Computed values

MACE-MPA-0 (machine-learned potential) run on ZrHfO₄ (space group Pmmn, no. 59) finished: unit cell volume = 138.3 Å³, number of atoms in the cell = 12
HSE06 run on La₂Y₂In₂O (space group I4/mmm, no. 139) finished: volume of the unit cell (14 atoms) = 384.6 Å³
rMS-RPBEl run on Hf₂NiSn₃ (space group R3̄m, no. 166) finished: unit cell volume (hexagonal axes) = 356.2 Å³, number of formula units Z = 3
PET-OMAD-S (machine-learned potential) run on calcium zirconium trioxide (space group R3c, no. 161) finished: unit cell volume (hexagonal axes, Z = 6) = 391.0 Å³
r²SCAN run on Ni6CuSb (space group P-6m2) finished: conventional cell volume = 93.44 Å³, number of atoms in the cell = 8
HSE06+D3 run on KPS₂ (space group Pnma, no. 62) finished: unit cell volume (16 atoms) = 381.8 Å³
GGA-PBEsol run on rocksalt zirconium(III) nitride finished: cell volume (Z = 4) = 94.47 Å³
PET-OMat-S (machine-learned potential) run on MnBiFe₂O₆ (space group R3, no. 146) (remark: not the ground state) finished: unit cell volume (hexagonal axes, Z = 3) = 357.6 Å³, volume per atom = 11.92 Å³